## CaMn4P2 (space group Cmmm)
r²SCAN results
elastic constant (C11): 147 GPa
elastic constant (C12): 55.6 GPa
elastic constant (C13): 19.9 GPa
elastic constant (C22): 87.8 GPa
elastic constant (C23): 39.8 GPa
elastic constant (C33): 163 GPa

## Sr3WO6 (space group C2/m)
r²SCAN results
elastic constant (C11): 206 GPa
elastic constant (C12): 49.4 GPa
elastic constant (C13): 83.0 GPa
elastic constant (C22): 182 GPa
elastic constant (C23): 100 GPa
elastic constant (C33): 194 GPa

## Pd3Ge (space group Pnma)
r²SCAN results
elastic constant (C44): 64.5 GPa
elastic constant (C55): 35.0 GPa
elastic constant (C66): 53.0 GPa

## ZrTiAg (space group I4mm)
r²SCAN results
elastic constant (C11): 177 GPa
elastic constant (C12): 61.9 GPa
elastic constant (C13): 98.5 GPa
elastic constant (C33): 147 GPa
elastic constant (C44): 68.3 GPa
elastic constant (C66): 35.6 GPa

## YPtGa4 (space group Cmcm)
r²SCAN results
elastic constant (C44): 40.1 GPa
elastic constant (C55): 58.9 GPa
elastic constant (C66): 39.1 GPa

## La2Pd3Ge5 (space group Ibam)
r²SCAN results
elastic constant (C44): 53.2 GPa
elastic constant (C55): 44.4 GPa
elastic constant (C66): 61.2 GPa

## CaIrGe2 (space group Cmcm)
r²SCAN results
elastic constant (C44): 33.5 GPa
elastic constant (C55): 23.2 GPa

## TiTa6C3S6 (space group C2/m)
r²SCAN results
elastic constant (C46): -7.7 GPa

## Hf6CoBi2 (space group P-62m)
r²SCAN results
elastic constant (C11): 205 GPa
elastic constant (C12): 95.4 GPa
elastic constant (C13): 77.4 GPa
elastic constant (C33): 188 GPa
elastic constant (C44): 83.8 GPa

## TiTaO4 (space group P21/c)
r2SCAN+U results
elastic constant (C11): 334 GPa
elastic constant (C12): 187 GPa
elastic constant (C13): 148 GPa
elastic constant (C22): 303 GPa
elastic constant (C23): 178 GPa
elastic constant (C33): 371 GPa

## Pt4Cu5Al (space group P-1)
r²SCAN results
elastic constant (C45): -0.1 GPa
elastic constant (C46): 19.5 GPa
elastic constant (C56): 20.4 GPa

## VBr3 (space group P-1)
r2SCAN+U+rVV10 results
elastic constant (C24): 0.0 GPa
elastic constant (C25): 1.9 GPa
elastic constant (C26): 0.8 GPa
elastic constant (C34): -0.5 GPa
elastic constant (C35): -0.3 GPa
elastic constant (C36): 0.8 GPa

## La4Ni2Sn5 (space group C2/m)
r²SCAN results
elastic constant (C46): 6.1 GPa

## Ca2Rh3IrSb4 (space group P-4m2)
r²SCAN results
elastic constant (C11): 131 GPa
elastic constant (C12): 72.8 GPa
elastic constant (C13): 103 GPa
elastic constant (C33): 170 GPa
elastic constant (C44): 32.2 GPa

## Ca2Zn2As3 (space group C2/m)
r²SCAN results
elastic constant (C11): 116 GPa
elastic constant (C12): 24.5 GPa
elastic constant (C13): 31.5 GPa
elastic constant (C22): 129 GPa
elastic constant (C23): 38.5 GPa
elastic constant (C33): 109 GPa

## Y2Ge3 (space group Immm)
r²SCAN results
elastic constant (C44): 46.1 GPa
elastic constant (C55): 68.5 GPa
elastic constant (C66): 49.0 GPa

## Mg2AsN3 (space group Cmc21)
r²SCAN results
elastic constant (C44): 97.7 GPa
elastic constant (C55): 86.7 GPa
elastic constant (C66): 71.1 GPa

## Y4NiSe2S (space group P2/m)
r²SCAN results
elastic constant (C46): 14.2 GPa

## KCu3P3O8F6 (space group C2/c)
r²SCAN results
elastic constant (C11): 76.4 GPa
elastic constant (C12): 26.1 GPa
elastic constant (C13): 30.4 GPa
elastic constant (C22): 36.7 GPa
elastic constant (C23): 18.8 GPa
elastic constant (C33): 61.7 GPa

## CaPd2Au (space group R-3m)
r²SCAN results
elastic constant (C11): 168 GPa
elastic constant (C12): 82.5 GPa
elastic constant (C13): 77.2 GPa
elastic constant (C33): 198 GPa
elastic constant (C44): 31.5 GPa
elastic constant (C14): 9.6 GPa

## Sr2AuIn2 (space group C2/m)
r²SCAN results
elastic constant (C46): 2.7 GPa

## Ru3Sn7 (space group Im-3m)
r²SCAN results
elastic constant (C11): 203 GPa
elastic constant (C12): 78.8 GPa
elastic constant (C44): 22.2 GPa

## Y3RhIr2Zn2In (space group Amm2)
r²SCAN results
elastic constant (C44): 32.5 GPa
elastic constant (C55): 50.3 GPa
elastic constant (C66): 55.3 GPa

## C20H20Br4I2N4 (space group P-1)
r2SCAN+rVV10 results
elastic constant (C44): 7.8 GPa
elastic constant (C55): 8.6 GPa
elastic constant (C66): 7.8 GPa
elastic constant (C14): -1.9 GPa
elastic constant (C15): 2.9 GPa
elastic constant (C16): -3.0 GPa